Simulation summary

Crystal  Symmetry  System  Theory  Surface energy γ [J/m^2]
PtTe2  P-3m1  (0001) surface  r²SCAN+rVV10  0.27